{"formula": "WCr₃B₂", "sg": "Fmm2, no. 42", "xc": "DFT (r2SCAN)", "unscreened plasma energy of free electrons [eV]": 3.55, "least unscreened plasma energy over polarisations [eV]": 3.03, "sunlight absorbed by an opaque piece [%]": 41, "daylight through a 10 nm film [%]": 15, "width of hyperbolic range [eV]": 0.00, "mean interband ε2 from 800 to 2500 nm": 39}
{"formula": "Ta2Rh5Al", "sg": "Pbam", "xc": "DFT (r2SCAN)", "states at the Fermi level [per eV per atom]": 0.13}
{"formula": "NiIrZn", "sg": "I4mm, no. 107", "xc": "DFT (r2SCAN)", "mean Bader charge (Ni) [e]": 0.08, "mean Bader charge (Ir) [e]": -0.45, "mean Bader charge (Zn) [e]": 0.37}
{"formula": "TlTaO3", "sg": "P-31c", "xc": "hybrid DFT (HSE06)", "calculated band gap [eV]": 2.88}
{"formula": "Sc₃Pd₂Ga₉", "sg": "Immm, no. 71", "xc": "DFT (r2SCAN)", "nearest neighbours (Ga–Ga) [Å]": 2.44, "nearest neighbours (Pd–Ga) [Å]": 2.57, "nearest neighbours (Sc–Ga) [Å]": 2.96}
{"formula": "SrYRh₂In₄", "sg": "Amm2, no. 38", "xc": "DFT (r2SCAN)", "elastic constant (C11) [GPa]": 102, "elastic constant (C12) [GPa]": 84.7, "elastic constant (C13) [GPa]": 55.8, "elastic constant (C22) [GPa]": 116, "elastic constant (C23) [GPa]": 54.2, "elastic constant (C33) [GPa]": 104}
{"formula": "CuGa₂AsTe₂", "sg": "I4̄m2, no. 119", "xc": "hybrid DFT (HSE06)", "calculated least direct gap [eV]": 0.87}
{"formula": "InGa₄I₅", "sg": "Immm, no. 71", "xc": "r²SCAN+rVV10", "hole mass (along b) [m_e]": 0.23, "hole mass (along a) [m_e]": 0.27, "hole mass (along c) [m_e]": 0.60}
{"formula": "RbHgTe", "sg": "Imm2, no. 44", "xc": "r²SCAN+rVV10", "interband ε2 (0.5 eV)": 8.0, "interband ε2 (0.75 eV)": 5.9, "interband ε2 (1 eV)": 5.4, "interband ε2 (1.25 eV)": 5.7, "interband ε2 (1.5 eV)": 7.0, "interband ε2 (2 eV)": 5.5}
{"formula": "amorphous HfO2", "case": "interstitial Au, mean over sites", "xc": "hybrid DFT (HSE06)", "remark": "this method missed its lab check; a learned potential made the glass", "vertical level above valence band (charge +3 to +2) [eV]": 3.27, "vertical level below conduction band (charge +3 to +2) [eV]": 2.38, "vertical level above valence band (charge +2 to +3) [eV]": 0.27, "vertical level below conduction band (charge +2 to +3) [eV]": 5.38, "vertical level above valence band (charge +2 to +1) [eV]": 3.09, "vertical level below conduction band (charge +2 to +1) [eV]": 2.57}
{"formula": "CsBaNbO₄", "sg": "P2₁/m, no. 11", "xc": "r²SCAN+rVV10", "energy above hull [meV/atom]": 109, "cohesive energy [eV/atom]": 5.85, "density [g/cm³]": 4.40}
{"formula": "Cu₄CdZnSn₂S₈", "sg": "P4̄2m, no. 111", "case": "(102) surface, top layer Cu₂CdSnS₄, then S", "xc": "DFT (r2SCAN)", "work function [eV]": 5.43}
{"formula": "Cs₂SrPbSb₂", "sg": "Ibam, no. 72", "xc": "r²SCAN+rVV10", "energy above hull [meV/atom]": 42, "cohesive energy [eV/atom]": 2.74, "density [g/cm³]": 4.98, "formation energy with spin-orbit coupling [eV/atom]": -0.694}
{"formula": "a-Ti₀.₇Al₀.₃O₁.₈₅/SiGe₃", "xc": "r²SCAN with hybrid band edges", "remark": "a learned potential made the glass; this method failed its lab check", "electron barrier [eV]": 0.985, "hole barrier [eV]": 3.488}
{"formula": "ZrNb2WS8", "sg": "P3m1", "xc": "HSE06+D3(BJ)", "volume [Å³/atom]": 18.5}
{"formula": "Zr₂TiSe₆", "sg": "C2/m, no. 12", "xc": "HSE06 with spin–orbit coupling", "undoped Seebeck coefficient (300 K) [μV/K]": 260, "undoped Seebeck coefficient (600 K) [μV/K]": 122, "undoped Seebeck coefficient (900 K) [μV/K]": 86}
{"formula": "Ti₂Hf₅C₇", "sg": "R3m, no. 160", "xc": "B3LYP", "calculated smallest direct gap [eV]": 1.920, "shear modulus (Hill average) [GPa]": 52.80, "Young's modulus (Hill average) [GPa]": 142.6, "elastic constant C11 [GPa]": 235.5, "elastic constant C12 [GPa]": 139.7, "elastic constant C13 [GPa]": 119.5}
{"formula": "24R-silicon carbide", "case": "Fe on the Si site", "xc": "the study of a defect (r²SCAN, along one configuration coordinate)", "width of the defect's emission band at half its height, at 300 K [eV]": 0.39, "defect's Huang-Rhys factor": 3.1}
{"formula": "Rb₃Ag₂FeCl₉", "sg": "P3̄m1, no. 164", "xc": "hybrid DFT (HSE06)", "sizes of the largest moments within atomic spheres (Fe) [μB]": 4.06, "sizes of the largest moments within atomic spheres (Ag) [μB]": 0.16, "sizes of the largest moments within atomic spheres (Cl) [μB]": 0.12}
{"formula": "BaCa2Bi2", "sg": "P-3m1", "xc": "r²SCAN+rVV10", "mean on site force constant (Ba) [N/m]": 46, "mean on site force constant (Ca) [N/m]": 62, "mean on site force constant (Bi) [N/m]": 67}
{"formula": "bismuth tetroxide (BiO₂)", "sg": "Pnna, no. 52", "case": "(010) surface, top layer a half-occupied layer of Bi, then O", "xc": "DFT (r2SCAN)", "tensile surface stress averaged over directions [N/m]": -0.9}
{"formula": "roubaultite (Cu₂U₃O₈(CO₃)₂(OH)₂·4H₂O)", "xc": "r²SCAN+U+rVV10", "sizes of spin moments (with spin-orbit coupling, Cu) [μB]": 0.75, "net spin moment (with spin-orbit coupling) [μB per formula unit]": 1.99}
{"formula": "Ti₃Co₂PtSi₃", "sg": "Cm, no. 8", "case": "uniaxial strain ε = +1% along [001]", "xc": "DFT (r2SCAN)", "longest distance from Pt to its first shell of neighbours [Å]": 3.007, "mean transverse strain [%]": -0.246}
{"formula": "LaCu₃S₃", "sg": "P3̄1m, no. 162", "xc": "DFT (r2SCAN)", "formation energy [eV/atom]": -1.03}
{"formula": "Zr₄BN", "sg": "Cmmm, no. 65", "xc": "DFT (r2SCAN)", "shear modulus [GPa]": 76, "Young's modulus [GPa]": 196}
{"formula": "chromium difluoride (CrF₂)", "sg": "P2₁/c, no. 14", "measured": "formation enthalpy -762 kJ/mol (298 K)", "xc": "DFT-PBEsol", "formation energy [eV/atom]": -2.12}
{"formula": "ZrGe₃", "sg": "Cmcm, no. 63", "xc": "PBEsol+D3(BJ)", "formation energy [eV/atom]": -0.55}
{"formula": "rhombohedral lanthanum cobalt oxide", "xc": "r²SCAN+U", "mean phonon frequency (La) [cm-1]": 134, "mean phonon frequency (Co) [cm-1]": 310, "mean phonon frequency (O) [cm-1]": 393}
{"formula": "Y₂IrIn₈", "sg": "P4/mmm, no. 123", "xc": "DFT (r2SCAN)", "bulk modulus [GPa]": 73}
{"formula": "cubic LaMg(100)/tetragonal GeO₂(100) interface", "xc": "r²SCAN+rVV10", "remark": "this method failed a lab check: work of separation", "work of separation [J/m²]": 3.73}
{"formula": "YFeNiSi₂", "sg": "I4̄m2, no. 119", "xc": "DFT (r2SCAN)", "states at the Fermi level [per eV per atom]": 0.55}
{"formula": "Ta₃NbMo₂", "sg": "I4/mmm, no. 139", "case": "-0.5% (001) biaxial strain", "xc": "MACE-MPA-0 (machine-learned potential)", "volume [Å³/atom]": 17.2}